With HSE, we obtain for C20H18FeO (P21) a calculated band gap E_g of 4.04 eV.

Calculations on NbMnB3 (Cmcm) with r²SCAN yield an EFG tensor eigenvalue V_zz for Nb of 4.29 ×10²¹ V/m², a (V_xx − V_yy)/V_zz at the Nb site of 0.60, an absolute value of the nuclear quadrupole coupling constant of niobium of 33.2 MHz, a highest ν_NQR(Nb) of 5.37 MHz, an EFG tensor eigenvalue V_zz for Mn of -3.34 ×10²¹ V/m² and a (V_xx − V_yy)/V_zz at the Mn site of 0.29.

Calculations on Y4Mg3Pd (P4/mmm) with r²SCAN yield a logarithmic derivative of the magnetic moment with respect to volume of 1.22 and a bulk modulus under hydrostatic loading of 50.3 GPa.

Calculations on Ta6Ru5Rh (C2/m) with r²SCAN yield a second-order elastic constant C46 of 13.2 GPa.

Calculations on LiZn2InS4 (I-42m) with r²SCAN yield a convex hull distance ΔE_hull of 9 meV/atom, an E_coh of 3.39 eV atom⁻¹ and a density of 3.77 g/cm3.

With r²SCAN, we obtain for MoRu6Al5 (Immm) an unscreened plasma energy of the conduction electrons of 3.80 eV, a minimum unscreened ħω_p over polarizations of 2.92 eV, a total solar absorptance of an opaque surface of 46 %, a visible light transmittance of a 10 nm film of 21 % and a mean imaginary part of the interband dielectric function from 800 to 2500 nm of 31.

With HSE06 + spin-orbit coupling, we obtain for hole transport in La3WO6(BO3) (P63) (remark: The holes are so heavy that they may hop rather than move in bands, which the calculation assumes) a maximum PF/τ at room temperature of 9.1 ×10¹⁰ W/(m K² s), a maximum PF/τ at 600 K of 11 ×10¹⁰ W/(m K² s) and a maximum PF/τ at 900 K of 10 ×10¹⁰ W/(m K² s).

With LDA, we obtain for TiNiGe (Pnma) an atomic volume of 13.1 Å3/atom.

Calculations on Sr2CoIr (R3m) with r²SCAN+rVV10 yield a logarithmic derivative of the magnetic moment with respect to volume of 0.49 and a bulk modulus under hydrostatic loading of 31.7 GPa.

With r²SCAN+rVV10, we obtain for Y4ScTe5 (I4/mmm) an yttrium 4d density of states at the Fermi energy per eV per yttrium atom of 0.69, a scandium 3d density of states at the Fermi energy per eV per scandium atom of 1.00, a tellurium 5s density of states at the Fermi energy per eV per tellurium atom of 0.007 and a tellurium 5p density of states at the Fermi energy per eV per tellurium atom of 0.073.

With r²SCAN, we obtain for LiCaHg (Cmcm) a density of states at the Fermi level of 0.56 per eV per atom.

With EAM (force field), we obtain for TaAu5 (P-62m) a wavenumber of the lowest-lying optical phonon at the Brillouin zone centre (negative if imaginary) of 42.84 cm^-1.